DFT results

In3GaP4 (P-43m), (210) surface, ending in P over InGa, from the bulk band edges by r2SCAN meta-GGA → surface electron affinity 3.92 eV
RbCeMnSe3 (Cmcm, #63) by r2SCAN+rVV10 → quadrupole coupling size (Mn) 27.4 MHz, highest NQR line (Mn) 8.13 MHz
C7H14F3O3STe2 (P-1, #2) by r2SCAN+rVV10 → energy above hull 218 meV/atom, cohesive energy 4.05 eV/atom, density 2.53 g/cm³, formation energy with spin-orbit coupling -0.517 eV/atom
beta-Li3TaO4 (C2/c, #15), F incorporated on the O sublattice, 8f lattice site located at 0.2, 0.12, 0.37 by r2SCAN with HSE06 band edges (remark: further charges may be stable) → transition level above valence band (+1/0) 4.50 eV, transition level below conduction band (+1/0) 1.71 eV